First-principles data

When YFe2Al10 [No. 63] is calculated with DFT (r2SCAN), the total magnetic moment per atom is 0.00 μB/atom.
When YCoMnF7 [Cc] is calculated with r²SCAN+U, the heat of formation is -3.36 eV atom⁻¹.
We ran DFT (r2SCAN) on orthorhombic Ag3Sn and found that its CIELAB lightness L* is 85, its a* value is -1 and its CIE 1976 a,b chroma is 3.
When Zr2MnPd [No. 123] is calculated with DFT (r2SCAN), the total magnetic moment per atom is 0.45 μB/atom.
We ran rMS-RPBEl on the point defect Ti_In (site 1 of 4) in In4Al3PAs6 [No. 160] (1 in 12) (remark: doubtful: it includes the strain energy of another functional's geometry) and found that its substitution energy is 0.10 eV.
We ran DFT (r2SCAN) on BaNi3Ag2 [No. 191] and found that its per-atom electron population of the occupied Ba(5p) states is 6.0, its occupied Ba 5p band centre relative to E_F is -13.31 eV, its per-atom electron population of the occupied Ni(3d) states is 9.0, its occupied Ni 3d band centre relative to E_F is -1.23 eV, its per-atom electron population of the occupied Ag(4d) states is 9.8 and its occupied Ag 4d band centre relative to E_F is -5.22 eV.
We ran DFT (r2SCAN) on alpha-PdBi2 [C2/m] and found that its high-energy cut-off of the phonon spectrum is 20 meV.
We ran DFT (r2SCAN) on trigonal YOF and found that its Frohlich constant for electrons is 4.60, its polaron binding energy E_pol (electron) is 320 meV, its hole Fröhlich parameter α_h is 6.70 and its effective LO phonon energy ħω_LO is 65 meV.
When the point defect Ba_i (q = 0) in BaScP2O8 [No. 164] (36-atom cell, from the pure elements) is calculated with SevenNet-l3i5 (machine-learned potential), the ΔE_f is -8.03 eV.
We ran r²SCAN+U on Li4FeGeO6 [No. 5] and found that its heat of formation is -2.02 eV atom⁻¹.
When the point defect N_S in stannite Cu2ZnSiS4 [No. 121] (in the growth that favours it most) is calculated with r²SCAN with HSE06 band edges, the defect formation energy at mid-gap is 1.91 eV.
When Ca3Ga2Si4 [C2/m] is calculated with DFT (r2SCAN), the λ at the reflectance dip is 560 nm and the minimum reflectance of the dip is 27 %.